DFT results

At the LDA level, WMn₂Al (P4/mmm) (keeping the WMn₂In lattice) shows a net spin moment of 0.2 Bohr magnetons per atom.
According to r²SCAN+rVV10, CsK₂Na₃I₆ (C2/m) has a n(Cs 5p) per atom summed over filled states of 6.0, a DOS-weighted average of E − E_VBM over occupied Cs 5p states of -6.97 eV, a n(K 3p) per atom summed over filled states of 6.0, a DOS-weighted average of E − E_VBM over occupied K 3p states of -12.52 eV, a n(I 5p) per atom summed over filled states of 5.7 and a DOS-weighted average of E − E_VBM over occupied I 5p states of -0.73 eV.
According to r²SCAN+rVV10, RhCuSb6 (C2/m) has an average Bader charge of Rh of -0.61 e, an average Bader charge of Cu of -0.06 e and an average Bader charge of Sb of 0.11 e.
At the r2SCAN level, TbMnSi (P4/nmm) shows a mass density of 6.91 g/cm^3, a decomposition energy ΔEd (compound minus competing phases) of -14 meV/atom and a Fermi-level density of states of 0.41 per eV per atom.
At the r2SCAN level, Zr₂VMn₃ (R-3m) shows a real relative permittivity (n² − k²) at 633 nm of 4.4 and an imaginary part of the relative permittivity at 633 nm of 23.
According to BEEF-vdW, Hf₄GaGe (I422) has a cell volume per atom of 20 Å³/atom.
According to r²SCAN+rVV10, UAsSe₄ (P2/m) has an average Bader charge of U of 1.97 e, an average Bader charge of As of 0.68 e and an average Bader charge of Se of -0.66 e.
At the HSE06 level, zinc manganese oxide (ZnMn₂O₄) (I4₁/amd) shows a calculated smallest valence-to-conduction band separation at the same k-point of 3.18 eV, a mass density of 5.25 g/cm^3 and a decomposition energy ΔEd (compound minus competing phases) of -23 meV/atom. Experimentally, it has a band gap of 1.7 eV (spinel, p-type) and a density of 5.18 g/cm³ (hetaerolite, tetragonal, specific gravity of mineral).